According to r²SCAN, VCrMnIr (F-43m) has an electrons per atom (filled shells, V 3d) of 3.9, a band centre from the Fermi level (filled shells, V 3d) of -2.50 eV, an electrons per atom (filled shells, Cr 3d) of 5.1, a band centre from the Fermi level (filled shells, Cr 3d) of -2.58 eV, an electrons per atom (filled shells, Mn 3d) of 5.5 and a band centre from the Fermi level (filled shells, Mn 3d) of -3.34 eV. At the HSE06 level, Li5Mn2Fe3O10 (P-1) shows a theoretical least direct gap of 2.69 eV. At the r²SCAN+rVV10 shifted to the HSE06 gap level, Fr2Se2O5 (Cm) shows an onset of direct absorption at 1 per μm of 5.08 eV, a theoretical onset above band gap of 0.17 eV, an onset of direct absorption at 10 per μm of 5.18 eV, a direct absorption at 589 nm of 0.00 per μm and an efficiency of an ideal solar cell 0.5 μm thick by direct absorption of 0.0 %. At the r²SCAN+D3(BJ)-ATM level, Sr substituting for La in orthorhombic LaGaO3 (Pnma) (1 in 8) shows a net spin moment of the cell of 0.999 μB and a largest spin moment on one atom of 0.055 μB. At the HSE06 level, SrHfSi3O9 (P-6c2) shows a theoretical least direct gap of 6.73 eV, a theoretical band gap with spin-orbit coupling of 6.54 eV and a theoretical least direct gap with spin-orbit coupling of 6.73 eV. At the PBEsol level, ZrTaN (P4/nmm) shows a shear modulus of 102 GPa and a Young's modulus of 267 GPa. At the r²SCAN level, Am(CO3)F (P-62m) shows a magnetisation of 0.33 T. According to r²SCAN, Ca10V3O12(PO4)3F2 (P-6) has a mean longitudinal polar phonon of 55 meV.